monoclinic Pd5Tl (space group C2/m) was studied in DFT-r2SCAN, where its net moment equals 0.00 μB/formula unit. tetragonal Mg2MnRh9 (space group P4/mmm) was studied in DFT-r2SCAN, where its net moment equals 3.21 μB per formula unit. monoclinic Na3MnCr2S6 (space group C2/m) was studied in DFT-r2SCAN, where its total magnetic moment per formula unit equals 10.00 μB. Within DFT-r2SCAN, Ni2Pd3 (space group C2/m) is found to have a net moment per formula unit of 2.8 μB. Within DFT-PBE, cubic LuLaFe4 (space group F-43m) (remark: another spin order may be lower) is found to have a magnetic moment per formula unit of 7.76 μB. Within DFT-r2SCAN, tetragonal Ca9Ru2O9 (space group I4/mmm) (remark: the magnetic order is undecided) is found to have a total magnetic moment of 1.79 μB per formula unit. Within DFT-r2SCAN, tetragonal TaMn2Pd9 (space group P4/mmm) (remark: the magnetic order is undecided) is found to have a total magnetic moment of 0.00 μB/formula unit. orthorhombic Ti3Pt3Zn2 (space group Immm) was studied in DFT-r2SCAN, where its total spin moment equals 0.00 μB/formula unit. tetragonal Zr2VC2N (space group I4/mmm) was studied in DFT-PBEsol, where its net moment per formula unit equals 0.21 μB. Within DFT-r2SCAN, tetragonal LaPbSn2 (space group P4/mmm) is found to have a magnetic moment per formula unit of 0.00 μB. chalcopyrite MgSnP2 was studied in r²SCANh, where its magnetic moment equals 0.00 μB per formula unit. rhombohedral K2Na2CdSbAs (space group R3m) was studied in DFT-r2SCAN, where its total spin moment equals 0.00 μB/formula unit. trigonal Cs2Lu3Zn5Ge5 (space group P3m1) was studied in DFT-r2SCAN, where its net moment per formula unit equals 0.00 μB. Within DFT-PBE, tetragonal CsPd2BiSb (space group I4mm) is found to have a magnetic moment of 0.00 μB per formula unit. trigonal Sr3TiCr2O9 (space group P-3m1) was studied in PBE+U (remark: another spin order may be lower), where its total spin moment equals 2.00 μB/formula unit. AlVO(BO3) (space group Pnma) was studied in r²SCAN+U, where its net magnetic moment equals 0.00 μB per formula unit.